DFT results

crystal	space group	method	remark	result
rhombohedral ordered Sn₀.₈Ge₀.₂Te₀.₈Se₀.₂	R3m	r²SCAN + spin-orbit coupling	The undoped crystal's own electrons and holes change the coefficient by 10 μV/K or more up to 10¹⁸ per cm³ at 300 K, up to 10¹⁹ at 600 K and up to 10²⁰ at 900 K, and the second set's often at heavier doping and lower temperature too. Those values, of which some even have their sign reversed, hang on the gap, and on giving electrons and holes the same relaxation time. r2SCAN usually makes a gap too narrow. HSE06 gives these bands a gap of 0.17 eV	undoped Seebeck coefficient with scattering by density of states (300 K) 52 μV/K; undoped Seebeck coefficient with scattering by density of states (600 K) 60 μV/K; undoped Seebeck coefficient with scattering by density of states (900 K) 57 μV/K
K2Hg3Ge2S8	C2	r²SCAN + spin-orbit coupling	-	undoped Seebeck coefficient with scattering by density of states (900 K) -822 μV/K
WMoSeS3	P3m1	r²SCAN + spin-orbit coupling	The undoped crystal's own electrons and holes change the coefficient by 10 μV/K or more up to 10¹⁹ per cm³ at 900 K, and the second set's often at heavier doping and lower temperature too. Those values hang on the gap, and on giving electrons and holes the same relaxation time. r2SCAN usually makes a gap too narrow. HSE06 gives these bands a gap of 1.08 eV	undoped Seebeck coefficient with scattering by density of states (600 K) -72 μV/K; undoped Seebeck coefficient with scattering by density of states (900 K) -64 μV/K
hexagonal InMo₃Se₃	P6₃/m	HSE06 + spin-orbit coupling	-	undoped Seebeck coefficient with scattering by density of states (600 K) -2 μV/K; undoped Seebeck coefficient with scattering by density of states (900 K) 1 μV/K
rhombohedral InIrSe₃	R3̄	r²SCAN + spin-orbit coupling	The undoped crystal's own electrons and holes change the coefficient by 10 μV/K or more up to 10¹⁸ per cm³ at 300 K, up to 10²⁰ at 600 K and up to 10²⁰ at 900 K, and the second set's often at heavier doping and lower temperature too. Those values, of which some even have their sign reversed, hang on the gap, and on giving electrons and holes the same relaxation time. r2SCAN usually makes a gap too narrow. HSE06 gives these bands a gap of 0.73 eV	undoped Seebeck coefficient with scattering by density of states (300 K) -420 μV/K; undoped Seebeck coefficient with scattering by density of states (600 K) -177 μV/K; undoped Seebeck coefficient with scattering by density of states (900 K) -110 μV/K
monoclinic La₃Ge₃Cl₂	C2/m	r²SCAN + spin-orbit coupling	The undoped crystal's own electrons and holes change the coefficient by 10 μV/K or more up to 10²¹ per cm³ at 300 K, up to 10²¹ at 600 K and up to 10²¹ at 900 K, and the second set's often at heavier doping and lower temperature too. Those values, of which some even have their sign reversed, hang on the overlap, and on giving electrons and holes the same relaxation time. r2SCAN can close a real gap. HSE06 gives these bands no gap	undoped Seebeck coefficient with scattering by density of states (300 K) -9 μV/K; undoped Seebeck coefficient with scattering by density of states (600 K) -18 μV/K; undoped Seebeck coefficient with scattering by density of states (900 K) -23 μV/K
tetragonal NdRuAsO	P4/nmm	HSE06	-	undoped Seebeck coefficient with scattering by density of states (300 K) -1 μV/K; undoped Seebeck coefficient with scattering by density of states (600 K) -9 μV/K; undoped Seebeck coefficient with scattering by density of states (900 K) -17 μV/K